Simulation summary

Calculations on tetragonal Mn2RuAuSb2 in P-4m2, no. 115 with PET-OMat-S (machine-learned potential) yield a cell volume V of 121.4 Å³ and a number of atoms in the cell of 6.
With revTPSS, we obtain for tetragonal FeRe2CSn in P4/mmm, no. 123 (remark: not the ground state) a cell volume V of 65.82 Å³ and a number of atoms in the cell of 5.
With r2SCAN+D3(BJ), we obtain for monoclinic Ca2Mg2Si3Ge3 in Pm, no. 6 a cell volume V (10 atoms) of 226.4 Å³.
With PET-OMAD-S (machine-learned potential), we obtain for PdPtAs4 in P21/c a cell volume V of 215.2 Å³, a number of atoms in the cell of 12 and a volume per atom of 17.93 Å³.
Calculations on triclinic MnGaV2O8 in P-1, no. 2 with r2SCAN+U yield a cell volume V of 277.4 Å³, a number of formula units Z of 2 and a volume per atom of 11.56 Å³.
Calculations on hexagonal Mo4GaGeC2 in P-6m2, no. 187 with DFT (PBEsol) yield a cell volume V (Z = 1) of 104.4 Å³.
With r2SCAN+U, we obtain for triclinic K7Mo3O13 in P-1, no. 2 a cell volume V of 869.4 Å³ and a number of atoms in the cell of 46.
With Hartree-Fock, we obtain for tetragonal ScAsO4 in I41/a, no. 88 a cell volume V of 250.5 Å³ and a number of atoms in the cell of 24.
Calculations on D019 Co3Mo with TPSS yield a cell volume V of 90.09 Å³ and a number of formula units Z of 2.
Calculations on tetragonal La2BiAlO6 in I4/m, no. 87 with HSE06 hybrid DFT yield a cell volume V of 270.7 Å³ and a number of atoms in the cell of 20.
Calculations on YNbCoAu in Amm2 with SevenNet-l3i5 (machine-learned potential) yield a cell volume V (Z = 2) of 153.1 Å³.
Calculations on trigonal LiAlSi3 in P3m1, no. 156 with r2SCAN meta-GGA yield a cell volume V (5 atoms) of 92.15 Å³.
With PET-OMat-S (machine-learned potential), we obtain for BaAu2 in Cmmm a cell volume V (Z = 2) of 176.3 Å³.
Calculations on orthorhombic ThH2S in Pmmn, no. 59 with r2SCAN meta-GGA yield a cell volume V (Z = 2) of 114.6 Å³.
With DFT (PBE), we obtain for tetragonal AgCuGa in I4mm, no. 107 a cell volume V (6 atoms) of 92.18 Å³.
Calculations on hexagonal BaInGaP2 in P-6m2, no. 187 with r2SCAN meta-GGA yield a cell volume V of 260.0 Å³ and a number of formula units Z of 2.